Compound	Symmetry	Theory	Volume [Å3/atom]
barium titanium selenide Ba₂TiSe₄	P2₁/m	r²SCAN+rVV10	31.0
lithium cadmium indium telluride LiCd₂InTe₄	Pmn2₁	HSE06	34.3
intermetallic TiZr₃	Pm3̄m	PBEsol	20.9
SrTaIr	P4/nmm	SCAN	24.9
BaAu6Ge	R-3m	r2SCAN	22.8
KNS₃	R3m	HSE06	27.2
tin titanium oxide SnTiO₃	Amm2	PBEsol	12.4
intermetallic Ti₈MgCd₃	C2/m	PET-MAD-S 1.6 (machine-learned potential)	18.2
intermetallic TaTiV₃W	R3m	r2SCAN	15.3
CoAl2	I4/mmm	HISS	12.2
tantalum rhenium boride Ta₃Re₂B₂	Cmmm	r2SCAN	13.1
intermetallic Ta₂Nb₅Mo₄	C2/m	r2SCAN	17.0